- Hf(AsO₄)F (#12): r2SCAN meta-GGA high-frequency dielectric constant 3.35, ε_ion 8.19, refractive index (RI) 1.83, optical birefringence 0.055, below-bandgap Fresnel reflectance 0.086, optical polarizability 9.40 Å³ per formula unit
- SrCa2MgF8 (P2/m): r2SCAN meta-GGA high-frequency dielectric constant 2.17, ε_ion 9.37, refractive index (RI) 1.47, optical birefringence 0.006, below-bandgap Fresnel reflectance 0.036, optical polarizability 10.7 Å³ per formula unit
- LiYSiO₄ (#14): HSE06 hybrid DFT high-frequency dielectric constant 2.90, refractive index (RI) 1.70, optical birefringence 0.056, below-bandgap Fresnel reflectance 0.068, optical polarizability 7.67 Å³ per formula unit
- Na₂CO₃ (#194): r2SCAN meta-GGA (remark: has imaginary modes) high-frequency dielectric constant 2.20, refractive index (RI) 1.48, optical birefringence 0.130, below-bandgap Fresnel reflectance 0.038, optical polarizability 4.94 Å³ per formula unit, maximum polar-mode LO frequency ωLO 1575 1/cm [measured: Na2CO3 (phase not stated): refractive index 1.535 (single listed value)]
- α-Pb₃V₂O₈: r2SCAN meta-GGA high-frequency dielectric constant 5.00, ε_ion 26.5, refractive index (RI) 2.24, optical birefringence 0.166, below-bandgap Fresnel reflectance 0.146, optical polarizability 27.1 Å³ per formula unit
- AgSc₅S₈ (#216): HSE06 hybrid DFT high-frequency dielectric constant 5.98, refractive index (RI) 2.45, optical birefringence 0.000, below-bandgap Fresnel reflectance 0.176, optical polarizability 46.0 Å³ per formula unit
- Sr5(BO3)3Br (C2221): r2SCAN meta-GGA high-frequency dielectric constant 3.00, ε_ion 7.43, refractive index (RI) 1.73, optical birefringence 0.017, below-bandgap Fresnel reflectance 0.072, optical polarizability 25.8 Å³ per formula unit
- CdSb2O6 (P-31m): r2SCAN meta-GGA high-frequency dielectric constant 3.83, ε_ion 6.27, refractive index (RI) 1.96, optical birefringence 0.152, below-bandgap Fresnel reflectance 0.105, optical polarizability 13.4 Å³ per formula unit